Crystal  Space group  Method  Remark  Result
Fe5 Nb1 Zr4  No. 123  DFT-r2SCAN  -  energy above hull 138 meV/atom; cohesive energy 5.26 eV/atom; states at Fermi level 0.52 per eV per atom; unenhanced Sommerfeld coefficient 12.4 mJ/(mol K²); density 7.74 g/cm³
Ca4 N1 Pd1  No. 15  DFT-r2SCAN  -  energy above hull 96 meV/atom; cohesive energy 3.49 eV/atom; states at Fermi level 0.40 per eV per atom; unenhanced Sommerfeld coefficient 5.58 mJ/(mol K²); density 3.07 g/cm³
SrScPd  P4/nmm  DFT-r2SCAN  -  energy above hull 68 meV/atom; cohesive energy 3.85 eV/atom; states at Fermi level 0.91 per eV per atom; unenhanced Sommerfeld coefficient 6.42 mJ/(mol K²); density 4.72 g/cm³
Al5 Br2 La4  No. 65  DFT-r2SCAN  -  energy above hull 0.0 meV/atom; cohesive energy 4.31 eV/atom; states at Fermi level 0.42 per eV per atom; unenhanced Sommerfeld coefficient 10.8 mJ/(mol K²); density 4.59 g/cm³
Ba2Pd6SiSb  R-3m  DFT-r2SCAN  -  energy above hull 55 meV/atom; cohesive energy 4.28 eV/atom; states at Fermi level 0.42 per eV per atom; unenhanced Sommerfeld coefficient 9.8 mJ/(mol K²); density 7.73 g/cm³; formation energy with spin-orbit coupling -0.687 eV/atom
Mg5 Rh6 Si1  No. 65  DFT-r2SCAN  -  energy above hull 0.0 meV/atom; cohesive energy 4.45 eV/atom; states at Fermi level 0.35 per eV per atom; unenhanced Sommerfeld coefficient 9.8 mJ/(mol K²); density 7.47 g/cm³
Hf1 La1 Rh2  No. 123  DFT-r2SCAN  -  energy above hull 92 meV/atom; cohesive energy 6.08 eV/atom; states at Fermi level 0.81 per eV per atom; unenhanced Sommerfeld coefficient 7.64 mJ/(mol K²); density 10.96 g/cm³; formation energy with spin-orbit coupling -0.789 eV/atom
Au1 Ga3 Y3  No. 12  DFT-r2SCAN  -  energy above hull 14 meV/atom; cohesive energy 4.29 eV/atom; states at Fermi level 0.39 per eV per atom; unenhanced Sommerfeld coefficient 6.44 mJ/(mol K²); density 7.10 g/cm³; formation energy with spin-orbit coupling -0.830 eV/atom
La5 N1 Si3  No. 140  DFT-r2SCAN  -  energy above hull 20 meV/atom; cohesive energy 5.19 eV/atom; states at Fermi level 0.62 per eV per atom; unenhanced Sommerfeld coefficient 13.05 mJ/(mol K²); density 5.52 g/cm³
Ru3 Sc1 Ti2  No. 123  DFT-r2SCAN  -  energy above hull 0.0 meV/atom; cohesive energy 6.15 eV/atom; states at Fermi level 0.31 per eV per atom; unenhanced Sommerfeld coefficient 4.38 mJ/(mol K²); density 8.18 g/cm³
Ni2As  Cmc21  DFT-r2SCAN  -  energy above hull 10 meV/atom; cohesive energy 4.30 eV/atom; states at Fermi level 0.34 per eV per atom; unenhanced Sommerfeld coefficient 2.37 mJ/(mol K²); density 8.72 g/cm³
Ho1 In1 Pt1  No. 189  DFT-r2SCAN  4f levels left out  energy above hull 0.0 meV/atom; states at Fermi level 0.78 per eV per atom; unenhanced Sommerfeld coefficient 5.55 mJ/(mol K²); density 12.34 g/cm³; formation energy with spin-orbit coupling -1.134 eV/atom
ordered Hf0.75Ti0.25Ir3  No. 123  DFT-r2SCAN  -  energy above hull 3 meV/atom; cohesive energy 7.66 eV/atom; states at Fermi level 0.67 per eV per atom; unenhanced Sommerfeld coefficient 6.28 mJ/(mol K²); density 19.92 g/cm³; formation energy with spin-orbit coupling -0.824 eV/atom
Sr2Cu2Au  C2/m  DFT-r2SCAN  -  energy above hull 65 meV/atom; cohesive energy 3.27 eV/atom; states at Fermi level 0.43 per eV per atom; unenhanced Sommerfeld coefficient 5.05 mJ/(mol K²); density 6.47 g/cm³; formation energy with spin-orbit coupling -0.313 eV/atom
Ag6 Ga5 Mg1  No. 12  DFT-r2SCAN  -  energy above hull 55 meV/atom; cohesive energy 2.75 eV/atom; states at Fermi level 0.33 per eV per atom; unenhanced Sommerfeld coefficient 9.2 mJ/(mol K²); density 8.25 g/cm³
MgAu2In  Pm  DFT-r2SCAN  -  energy above hull 36 meV/atom; cohesive energy 3.15 eV/atom; states at Fermi level 0.32 per eV per atom; unenhanced Sommerfeld coefficient 3.00 mJ/(mol K²); density 11.27 g/cm³; formation energy with spin-orbit coupling -0.423 eV/atom